First-principles data

DFT-PBE predicts that PbSiCSn (P3m1, trigonal) has a unit cell volume (Z = 2) of 184.2 Å³.
PBE+D3(BJ) gives the magnesium zinc oxide MgZnO₂ (P3m1, trigonal) a unit cell volume of 47.95 Å³ and a number of formula units Z of 1.
SOGGA11 gives Hg₆ZnCd₅Se₄Te₈ (Fmm2, orthorhombic) a unit cell volume (Z = 4) of 3423 Å³.
DFT-HSE06 predicts that the cesium lead indium chloride CsPbInCl₆ (P312, trigonal) has a unit cell volume (Z = 1) of 339.1 Å³.
DFT-HSE06 gives Nb₃O₇F (Pmmn, orthorhombic) a unit cell volume (22 atoms) of 268.0 Å³ and a volume per atom of 12.18 Å³.
DFT-r2SCAN gives Fe₆Ge₂C (P4/mmm, tetragonal) a unit cell volume (9 atoms) of 105.0 Å³.
r2SCAN+rVV10 gives the barium arsenide Ba₂As (R-3m, rhombohedral) a unit cell volume (hexagonal axes) of 472.1 Å³ and a number of atoms in the cell of 9.
DFT-r2SCAN predicts that the copper aluminum telluride CuAlTe₂ (Pna2₁, orthorhombic) has a unit cell volume of 438.6 Å³ and a number of atoms in the cell of 16.
DFT-HSE06 predicts that Li₄SiO₄ (P4₂/nmc, tetragonal) has a unit cell volume of 183.4 Å³, a number of formula units Z of 2 and a volume per atom of 10.19 Å³.
DFT-r2SCAN predicts that the lithium hafnium germanide LiHfGe (P4/nmm, tetragonal) has a unit cell volume (Z = 2) of 102.4 Å³ and a volume per atom of 17.06 Å³.
SevenNet-0 (machine-learned potential) gives the scandium aluminum gallium oxide Sc₆AlGaO (P4/nmm, tetragonal) a unit cell volume (18 atoms) of 333.2 Å³.
Vashishta (force field) gives SiC (P3m1, trigonal) a unit cell volume of 102.9 Å³ and a number of formula units Z of 5.
DFT-HSE06 predicts that the indium aluminum arsenide In₂AlAs₃ (C2, monoclinic) has a unit cell volume (Z = 4) of 634.8 Å³.
DFT-r2SCAN gives the rubidium titanium oxide Rb₂TiO₃ (Cmcm, orthorhombic) a unit cell volume of 418.6 Å³ and a number of atoms in the cell of 24.
DFT-r2SCAN gives the titanium chromium silicide Ti₂Cr₃Si₄ (P2₁/c, monoclinic) a unit cell volume of 238.0 Å³ and a number of atoms in the cell of 18.
DFT (LDA) gives diamond cubic Si (Fd-3m, cubic) a unit cell volume (8 atoms) of 156.5 Å³.
DFT-r2SCAN predicts that GaTiTaO6 (P42nm) has a unit cell volume (Z = 2) of 192.6 Å³ and a volume per atom of 10.70 Å³.
r2SCAN+rVV10 gives InAlSe₂S (Cc, monoclinic) a unit cell volume (Z = 8) of 1010 Å³.
MACE-MPA-0 (machine-learned potential) gives Al₈P₅BiAs₂ (Pm, monoclinic) a unit cell volume (16 atoms) of 359.0 Å³.
PBE+D3(BJ) predicts that the zirconium tin selenide ZrSnSe₄ (P2/m, monoclinic) has a unit cell volume of 151.1 Å³ and a number of formula units Z of 1.
r2SCAN+D3(BJ) predicts that ZrPt₂S₂Se₄ (P3m1, trigonal) has a unit cell volume of 194.4 Å³, a number of atoms in the cell of 9 and a volume per atom of 21.60 Å³.
DFT-HSE06 gives the scandium tantalum oxide ScTaO₄ (Cmmm, orthorhombic) a unit cell volume of 142.1 Å³ and a number of atoms in the cell of 12.
PET-OMat-S (machine-learned potential) predicts that the scandium aluminum nitride ScAl₃N₄ (P-43m, cubic) has a unit cell volume of 92.95 Å³ and a number of atoms in the cell of 8.
PET-MAD-S 1.6 (machine-learned potential) predicts that Nb (Im-3m) has a unit cell volume (2 atoms) of 36.45 Å³.